{"compound": "tetragonal Sc2AgIn", "space_group": "P4/mmm", "method": "r2SCAN", "width of hyperbolic range [eV]": 0.00, "mean interband ε2 from 800 to 2500 nm": 24}
{"compound": "YCo3Ge2", "space_group": "P6/mmm", "method": "r2SCAN", "width of hyperbolic range [eV]": 0.00, "mean interband ε2 from 800 to 2500 nm": 32}
{"compound": "tetragonal Sr2PtAg", "space_group": "P4/mmm", "method": "r2SCAN", "width of hyperbolic range [eV]": 0.00, "mean interband ε2 from 800 to 2500 nm": 5.2}
{"compound": "MgZr3", "space_group": "I4/mmm", "method": "r2SCAN", "width of hyperbolic range [eV]": 0.00, "mean interband ε2 from 800 to 2500 nm": 54}
{"compound": "orthorhombic InGa2Sn", "space_group": "Pmmn", "method": "r2SCAN", "width of hyperbolic range [eV]": 0.00, "mean interband ε2 from 800 to 2500 nm": 70}
{"compound": "hexagonal In3Ga4Ge2", "space_group": "P-62m", "method": "r2SCAN", "width of hyperbolic range [eV]": 0.00, "mean interband ε2 from 800 to 2500 nm": 95}
{"compound": "tetragonal La3PdIn11", "space_group": "P4/mmm", "method": "r2SCAN", "width of hyperbolic range [eV]": 0.00, "mean interband ε2 from 800 to 2500 nm": 47}
{"compound": "tetragonal Zr4NiZn", "space_group": "I422", "method": "r2SCAN", "width of hyperbolic range [eV]": 0.00, "mean interband ε2 from 800 to 2500 nm": 56}